First-principles data

rhombohedral Mg$_{2}$Cd$_{3}$Se$_{3}$Te$_{2}$ (space group R3m), -3% (10$\bar{1}$0) biaxial strain by r2SCAN meta-GGA → harmonic average of the effective mass of holes over crystal directions 0.339 mₑ, E$_{strain}$ 12.01 meV per atom, average in-plane normal stress (+ tensile, − compressive) -2.028 GPa
cubic InGa$_{7}$Sb$_{8}$ (space group F$\bar{4}$3m) by r²SCAN+rVV10 → indium phonon band centre 127 cm-1, gallium phonon band centre 161 cm-1, antimony phonon band centre 129 cm-1